Computed values

| formula | symmetry | system | functional | remark | result | observed |
|---|---|---|---|---|---|---|
| Al2GeO5 | Cmcm | positive charge carriers (holes) | r2SCAN + spin-orbit coupling | - | Seebeck coefficient (1e+18 cm⁻³ doping, 900 K) 874 μV/K; Seebeck coefficient (1e+19 cm⁻³ doping, 900 K) 676 μV/K; Seebeck coefficient (1e+20 cm⁻³ doping, 900 K) 478 μV/K; Seebeck coefficient (1e+21 cm⁻³ doping, 900 K) 282 μV/K | - |
| triclinic CuWO4 | P-1 | Nb substituting for W, 1 in 4 | hybrid DFT (HSE06) | not the ground state | calculated E_gap (HOMO-LUMO) 1.273 eV; total magnetic moment per cell 3 μB; maximum atom-resolved spin moment 0.778 μB | - |
| Ba2Ag2NiO2Se2 | I4/mmm | - | DFT (r2SCAN) | - | magnetization M 0.00 μB/atom | - |
| LiEu(SO4)2 | P-4n2 | - | DFT (r2SCAN) | - | pressure derivative of the band gap 4.5 meV/GPa; calculated change in band gap per unit volumetric strain -0.15 eV; calculated slope of the minimum direct gap vs. ln(V/V0) -0.48 eV; relative change in magnetic moment per unit volumetric strain, (dM/M)/(dV/V) 0.23; bulk modulus 33.9 GPa | - |
| Si1−xSnx (x = 0.03125)/Si1−xGex (x = 0.25) interface on a (110) Si0.75Ge0.25 substrate | - | - | HSE06 + spin-orbit coupling | - | conduction band lineup (second layer measured from the first layer) 0.097 eV; valence band lineup (first layer measured from the second layer) -0.092 eV; calculated Eg(first layer) 1.030 eV; calculated Eg(second layer) 1.035 eV | - |
| BiSeI | Pnma | - | HSE06+D3 | - | calculated band-gap energy 2.14 eV | band gap 1.32 eV (SbSI type) |
| MgCd3Te4 | P-4m2 | - | DFT (r2SCAN) | - | electron band mass 0.12 m0 | - |
| Y5Ir3 | P63/mcm | - | DFT (r2SCAN) | - | calculated band gap in the presence of spin-orbit coupling 0.00 eV | - |
| η-phase Ti4Fe2O | - | - | DFT (r2SCAN) | - | magnetization M 0.20 μB/atom | - |
| Dy2O2(CN2) | P-3m1 | CB electrons | hybrid DFT (HSE06) | - | Seebeck coefficient (1e+18 cm⁻³ doping, 900 K) -616 μV/K; Seebeck coefficient (1e+19 cm⁻³ doping, 900 K) -418 μV/K; Seebeck coefficient (1e+20 cm⁻³ doping, 900 K) -230 μV/K; Seebeck coefficient (1e+21 cm⁻³ doping, 900 K) -104 μV/K | - |
| P6/mmm LaCu2(10-10) on P-421m AgYTe2(100), fit 4 | - | - | r2SCAN+rVV10 | - | shortest interatomic distance across the interface 2.53 Å; interface dipole barrier -1.13 eV | - |
| KMgNiAtO6 | P312 | - | r2SCAN+U | - | valence-band hole effective mass within the ab plane 8.6 m0 | - |
| AgBiTe2 | R-3m | - | HSE06 + spin-orbit coupling | - | Seebeck coefficient Sa of the undoped material at 300 K 19 μV/K; Seebeck coefficient Sa of the undoped material at 600 K 31 μV/K; Seebeck coefficient Sa of the undoped material at 900 K 29 μV/K; intrinsic c-axis thermopower at 300 K 5 μV/K; intrinsic c-axis thermopower at 600 K 11 μV/K; intrinsic c-axis thermopower at 900 K 10 μV/K | - |
| NaPt(SO4)2 | C2/m | - | DFT (r2SCAN) | - | cell volume per atom 12.8 A^3/atom | - |
| Lu8Si5C | I-4 | - | DFT (LDA) | - | DOS near EF (about ±0.4 eV) 0.398 states/eV per atom | - |
| TiAgZn6 | P4/mmm | substitutional gold on the zinc site (Au_Zn) (next to 2 Ag, 2 Ti and 8 Zn), 1 in 24 | DFT (r2SCAN) | - | a-axis lattice constant 4.069 Å; lattice parameter c 7.165 Å; mean distance between the dopant and its 12 nearest neighbours 2.788 Å; relative variation of the volume per atom 0.841 % | - |